Computed values

| Compound | Space group | System | Method | Remark | Maximum PF/τ at 300 K [×10¹⁰ W/(m K² s)] | Maximum PF/τ at 600 K [×10¹⁰ W/(m K² s)] | Maximum PF/τ at 900 K [×10¹⁰ W/(m K² s)] |
|---|---|---|---|---|---|---|---|
| Th2B2C3 | Pnnm | electrons | r2SCAN+SOC | The undoped crystal's own electrons and holes change the coefficient by 10 μV/K or more up to 10²¹ per cm³ at 300 K, up to 10²¹ at 600 K and up to 10²¹ at 900 K, and the second set's often at heavier doping and lower temperature too. Those values hang on the overlap, and on giving electrons and holes the same relaxation time. r2SCAN can close a real gap. HSE06 gives these bands no gap | 5.8 | 16 | 25 |